r2SCAN+SOC gives holes in CaYCuS₃ (Cmcm) a Seebeck coefficient S at T = 600 K and doping concentration 1e+18 cm⁻³ of 692 μV K⁻¹, a Seebeck coefficient S at T = 600 K and doping concentration 1e+19 cm⁻³ of 494 μV K⁻¹, a Seebeck coefficient S at T = 600 K and doping concentration 1e+20 cm⁻³ of 300 μV K⁻¹ and a Seebeck coefficient S at T = 600 K and doping concentration 1e+21 cm⁻³ of 129 μV K⁻¹.